{"compound": "MgCd4Se5", "space_group": "I-4", "system": "interstitial Br", "method": "r²SCAN+rVV10, against HSE06's band edges", "defect's donor level, below the conduction-band bottom [eV]": 0.56, "defect's deepest level, from the nearer band edge [eV]": 0.56}
{"compound": "marcasite-type OsTe2", "system": "H at an interstitial site", "method": "a hydrogen-like model (on r²SCAN's band mass)", "remark": "a hydrogen-like estimate", "defect's donor level, below the conduction-band bottom [eV]": 0.01, "defect's deepest level, from the nearer band edge [eV]": 0.01}
{"compound": "InAsS4", "space_group": "I-4", "system": "Sn-for-In substitution", "method": "r²SCAN+rVV10, against HSE06's band edges", "defect's donor level, below the conduction-band bottom [eV]": 0.92, "defect's acceptor level, above the valence-band top [eV]": 2.01, "defect's deepest level, from the nearer band edge [eV]": 0.92}
{"compound": "Ag3Cu3P2S8", "space_group": "P1", "system": "interstitial Mg", "method": "r²SCAN, against HSE06's band edges", "defect's donor level, below the conduction-band bottom [eV]": 1.12, "defect's deepest level, from the nearer band edge [eV]": 1.16}
{"compound": "Au2(SeO3)2(SeO4)", "space_group": "Cmc21", "system": "Ru on Se's site", "method": "r²SCAN+rVV10, against HSE06's band edges", "defect's donor level, below the conduction-band bottom [eV]": 0.89, "defect's deepest level, from the nearer band edge [eV]": 0.89, "peak of the defect's emission [eV]": 1.43, "defect's classical barrier to capture [eV]": 1.51}
{"compound": "ordered In1.5Ga0.5O3", "space_group": "Ia-3", "system": "Zn at an interstitial site", "method": "a hydrogen-like model (on r²SCAN's band mass)", "remark": "a hydrogen-like estimate", "defect's donor level, below the conduction-band bottom [eV]": 0.02, "defect's deepest level, from the nearer band edge [eV]": 0.09}
{"compound": "ZnAl3GeN5", "space_group": "Cm", "system": "interstitial Cu", "method": "r²SCAN, against HSE06's band edges", "defect's donor level, below the conduction-band bottom [eV]": 0.55, "defect's acceptor level, above the valence-band top [eV]": 3.77, "defect's deepest level, from the nearer band edge [eV]": 0.55}
{"compound": "Al4C2SeS", "space_group": "I-4", "system": "interstitial H", "method": "r²SCAN, against HSE06's band edges", "defect's donor level, below the conduction-band bottom [eV]": 0.41, "defect's deepest level, from the nearer band edge [eV]": 0.41, "defect's acceptor level, above the valence-band top [eV]": 1.88, "formation energy of interstitial H⁺ at the valence-band top [eV]": -0.25}
{"compound": "Mg2Si2As3P", "space_group": "C2", "system": "Al on Si's site", "method": "r²SCAN, against HSE06's band edges", "defect's donor level, below the conduction-band bottom [eV]": 1.83}
{"compound": "Ag2GeS3", "space_group": "Cmc21", "system": "interstitial H", "method": "r²SCAN, against HSE06's band edges", "defect's donor level, below the conduction-band bottom [eV]": 0.40, "defect's deepest level, from the nearer band edge [eV]": 0.40, "defect's acceptor level, above the valence-band top [eV]": 1.23, "formation energy of interstitial H⁺ at the valence-band top [eV]": 0.25}
{"compound": "orthorhombic LaGaO3", "system": "Zn at an interstitial site", "method": "r²SCAN, against HSE06's band edges", "defect's donor level, below the conduction-band bottom [eV]": 1.20, "defect's deepest level, from the nearer band edge [eV]": 1.20}
{"compound": "GaAl3N4", "space_group": "Pm", "system": "Pt on Ga's site", "method": "r²SCAN, against HSE06's band edges", "defect's donor level, below the conduction-band bottom [eV]": 3.23, "defect's acceptor level, above the valence-band top [eV]": 2.91, "defect's deepest level, from the nearer band edge [eV]": 2.02}